When Ni on Ta's site in Ta3N5 in Cmcm (site 8f at 0 0.13 0.56) is calculated with DD-RSH-CAM, the free-to-bound emission linewidth at 300 K (electron capture in charge state -2) is 0.54 eV.

We ran r²SCAN with HSE06 band edges on Er on Ti's site in baddeleyite-type TiO2 in P21/c and found that its free-to-bound emission linewidth at 300 K (electron capture in charge state 0) is 0.61 eV.

We ran r²SCAN with HSE06 band edges on a substitutional Au dopant in diamond cubic Si and found that its free-to-bound emission linewidth at 300 K (electron capture in charge state +1) is 0.21 eV.

When a Zr atom occupying an Er lattice site in elpasolite Cl₆Cs₂ErNa is calculated with r²SCAN+rVV10 with HSE06 band edges, the spectral width of the emission at T = 300 K (h⁺ capture, initial q = 0) is 0.51 eV.

We ran r²SCAN+rVV10 with HSE06 band edges on an As atom occupying a S lattice site in orthorhombic S₃Zr in Cmcm (site 8g at 0.2 0.91 0.25) and found that its spectral width of the emission at T = 300 K (h⁺ capture, initial q = -1) is 0.26 eV.

When Cl on S's site in RuPS in P21/c is calculated with r²SCAN with HSE06 band edges, the spectral width of the emission at T = 300 K (h⁺ capture, initial q = 0) is 0.25 eV.

We ran r²SCAN with HSE06 band edges on an Y antisite on the Bi site in triclinic BiO₇Y₃ in P-1 (site 1b at 0 0 0.5) (remark: further charges may be stable) and found that its free-to-bound emission linewidth at 300 K (electron capture in charge state -1) is 0.66 eV.

When a N atom occupying a Ge lattice site in triclinic ordered Ge₀.₃₁₂₅Si₀.₆₈₇₅ in P1 (site 1a at 0.0 0.87 0.37) is calculated with r²SCAN with HSE06 band edges, the spectral width of the emission at T = 300 K (h⁺ capture, initial q = -1) is 0.29 eV.

We ran r²SCAN with HSE06 band edges on interstitial O in orthorhombic Ca₂HfO₄ in Pbam (remark: further charges may be stable) and found that its free-to-bound emission linewidth at 300 K (electron capture in charge state -1) is 0.79 eV.

When interstitial Sc in Y3ScO6 in R-3 is calculated with HSE06, the spectral width of the emission at T = 300 K (h⁺ capture, initial q = +2) is 0.71 eV.

We ran r²SCAN with HSE06 band edges on a vacancy on the Bi sublattice in antiperovskite BiMg₃N and found that its free-to-bound emission linewidth at 300 K (electron capture in charge state +2) is 0.29 eV.

When Mn on Sc's site in BaAgScSe3 in P21/m is calculated with r²SCAN+rVV10 with HSE06 band edges, the free-to-bound emission linewidth at 300 K (electron capture in charge state 0) is 0.30 eV.

When N on O's site in Lu2WO6 in P212121 (site 4a at 0.18 0.64 0.82) is calculated with r²SCAN with HSE06 band edges (remark: further charges may be stable), the free-to-bound emission linewidth at 300 K (electron capture in charge state 0) is 0.76 eV.

When an O atom occupying a Sb lattice site in cubic ordered In₀.₇₅Al₀.₂₅Sb in P-43m is calculated with r²SCAN+rVV10 with HSE06 band edges, the spectral width of the emission at T = 300 K (h⁺ capture, initial q = 0) is 0.21 eV.

When Ga on Ag's site in chalcopyrite AgGaSe2 in I-42d is calculated with r²SCAN with HSE06 band edges (remark: further charges may be stable), the spectral width of the emission at T = 300 K (h⁺ capture, initial q = +1) is 0.35 eV.

When a N atom occupying an O lattice site in monoclinic Ga₂O₄Sr in P2₁/c (site 4e at 0.45 0.14 0.47) is calculated with HSE06, the spectral width of the emission at T = 300 K (h⁺ capture, initial q = -1) is 0.77 eV.